Calculated properties

[r²SCAN] Hf3BOTe (Pmma): conventional cell volume (Z = 4) = 384.7 Å³
[SevenNet-0 (machine-learned potential)] ZrGeSi2O8 (Pm): unit cell volume (Z = 1) = 115.9 Å³, volume per atom = 9.656 Å³
[AM05] ordered Sn0.5Ge0.5O2 (P-421m): volume of the unit cell (12 atoms) = 133.5 Å³, volume per atom = 11.12 Å³
[HSE06] Co4Ir2MoTa (Amm2) (remark: doubtful: the cell isn't fully relaxed): unit-cell volume = 218.9 Å³, number of atoms in the cell = 16
[r2SCAN+rVV10] AsS2 (C2): unit cell volume = 563.3 Å³, number of atoms in the cell = 24
[r²SCAN] Ca2Pd5Zn2Sb (P4/mbm): volume of the unit cell = 358.4 Å³, number of formula units Z = 2
[MACE-MPA-0 (machine-learned potential)] Ga4In4Se6TeS (Amm2): volume of the conventional unit cell = 884.8 Å³, number of formula units Z = 2
[r²SCAN] CoLaN (P42/mmc): unit cell volume (6 atoms) = 99.78 Å³